Calculated properties

r2SCAN+rVV10 gives Ac2LiNaTe4 (space group P2/m, no. 10) a density of states effective mass for electrons of 0.81 m0, an effective density of states at the conduction band edge at 300 K of 1.8e+19 cm^-3, a CB1–CB2 separation of 0.02 eV, a valence-band hole effective mass of 0.78 m0, a density of states effective mass of holes of 1.4 m0 and an effective density of states in the valence band at 300 K of 4.3e+19 cm^-3.
r2SCAN gives pyrite-type MgSe2 (space group Pa-3, no. 205) a density of states effective mass for electrons of 3.1 m0, an effective density of states at the conduction band edge at 300 K of 1.4e+20 cm^-3, a CB1–CB2 separation of 0.17 eV, a valence-band hole effective mass of 0.86 m0, a density of states effective mass of holes of 3.9 m0 and an effective density of states in the valence band at 300 K of 1.9e+20 cm^-3.
r2SCAN+rVV10 gives LiAg5Br6 (space group P3m1) a density of states effective mass for electrons of 0.35 m0, an effective density of states at the conduction band edge at 300 K of 5.2e+18 cm^-3, a CB1–CB2 separation of 0.61 eV, a valence-band hole effective mass of 1.2 m0, a density of states effective mass of holes of 2.2 m0 and an effective density of states in the valence band at 300 K of 8.1e+19 cm^-3.
r2SCAN gives MgN2Pu (space group C2/m, no. 12) a density of states effective mass for electrons of 12 m0, an effective density of states at the conduction band edge at 300 K of 1e+21 cm^-3, an energy distance to the next-lowest conduction band with the same spin orientation of 0.16 eV, a valence-band hole effective mass of 5.2 m0, a density of states effective mass of holes of 6.9 m0 and an effective density of states in the valence band at 300 K of 4.6e+20 cm^-3.